LaPt₂GaAl (P4/nmm) was studied in r²SCAN, where its colour CIELAB (L*) equals 78, its colour CIELAB (a*) equals 4 and its colour CIELAB (C*) equals 6. Within GGA-PBEsol, Ti₃FeIrGa₃ (P6̄) is found to have a bulk modulus of 158 GPa. Pd5AuIn3 (P63/mcm) was studied in r²SCAN, where its mean Bader charge (Pd) equals -0.39 e, its mean Bader charge (Au) equals -0.32 e and its mean Bader charge (In) equals 0.76 e. Rb₄Pb₉ (P2₁/m) was studied in r²SCAN, where its electron mass (along b) equals 0.70 m_e, its electron mass (at 24° from [10−1]) equals 0.94 m_e and its electron mass (at 5° from [101]) equals 1.3 m_e. Within r²SCAN, Fe₇Co₃PdNi₃ (P4mm) (strained +5.4% in shear between [001] and [100]) is found to have a computed band gap of 0.00 eV. Within r²SCAN, BaTiSi₂O₇ (C2) is found to have an energy above hull of 142 meV/atom, a cohesive energy of 6.36 eV/atom and a density of 4.28 g/cm³. Within GGA-PBEsol, TaMn2B4 (Immm) is found to have a resistivity at 300 K of 12.0 μΩ cm. Within r²SCAN, YPS (P4/nmm) is found to have a nearest neighbours (P–P) of 2.62 Å and a nearest neighbours (Y–S) of 2.74 Å. Within r²SCAN, Ag3P11 (Cm) (+1% biaxial strain in the (100) plane) is found to have a median energy of the optical transitions of 4.205 eV, an energy relative to the unstrained cell of 1.445 meV/atom and a mean in-plane stress, positive in tension of 1.166 GPa. Within r²SCAN, VPdAsO (P4/nmm) is found to have a log moment slope with log volume of 0.84 and a hydrostatic bulk modulus of 68.0 GPa. Within r²SCAN, La₂RhPd (Amm2) is found to have a states at the Fermi level per eV per atom of its element (La 5d) of 0.70, a states at the Fermi level per eV per atom of its element (La 4f) of 0.066, a states at the Fermi level per eV per atom of its element (Rh 4d) of 0.17 and a states at the Fermi level per eV per atom of its element (Pd 4d) of 0.074. Ca2LaAu2 (Pmmn) was studied in r²SCAN, where its electrons per atom (filled shells, La 5d) equals 2.6, its band centre from the Fermi level (filled shells, La 5d) equals -2.03 eV, its electrons per atom (filled shells, La 4f) equals 0.2, its band centre from the Fermi level (filled shells, La 4f) equals -2.37 eV, its electrons per atom (filled shells, Au 5d) equals 9.7 and its band centre from the Fermi level (filled shells, Au 5d) equals -4.94 eV. CaAl₇ (Fm3̄m) was studied in r²SCAN, where its states at the Fermi level equals 0.34 per eV per atom. Within PET-OMat-S (machine-learned potential), Zn2Si2P3Sb (C2) is found to have a volume of 21.3 Å³/atom. Fr2U3Se8 (C2/m) was studied in r²SCAN+rVV10, where its formation energy equals -1.41 eV/atom. Within r²SCAN, NbNiB₂ (Pnma) is found to have a mean Bader basin volume (Nb) of 11.5 Å³, a mean Bader basin volume (Ni) of 10.2 Å³ and a mean Bader basin volume (B) of 8.2 Å³. Within r²SCAN, W₂MnFe₃ (P6₃/mmc) is found to have a resistivity times mean free path along worst axis of 14.2 ×10⁻¹⁶ Ω m² and a spin polarisation of current of 0.0 %. high-pressure orthorhombic FeP₄ was studied in HSE, where its computed least direct gap equals 2.18 eV. In experiments on FeP4 (monoclinic, P21/c), the band gap is 0.32 eV (300 K, thermal gap, twice the resistivity activation energy, resistivity vs temperature). Within EAM (force field), CoNi (Pm3̄m) is found to have a volume of 11.1 Å³/atom. PbZn2O3 (Immm) (at 10 GPa) was studied in PBEsol+U, where its computed band gap equals 1.89 eV. Within r²SCAN, melt-quenched amorphous Mo₅₅Zr₃₈Hf₇ (remark: a learned potential made the glass) is found to have a density of 8.722 g/cm³, a mean coordination of 12.703, a mean bond length of 3.030 Å and a formation energy of 0.167 eV/atom. Within a dielectric-dependent hybrid+SOC, the CaSnO₃/KTaO₃ heterojunction grown on CaSnO₃(001) is found to have a hole barrier from the first layer into the second of -0.584 eV, a computed first layer's gap of 4.986 eV and a computed second layer's gap of 3.811 eV. Within r²SCAN, YZnIn (P-6m2) is found to have a mean Bader basin volume (Y) of 17.4 Å³, a mean Bader basin volume (Zn) of 21.9 Å³ and a mean Bader basin volume (In) of 28.3 Å³. HfMoGe (Pnma) was studied in r²SCAN, where its longest distance from Mo to its first shell of neighbours equals 2.748 Å.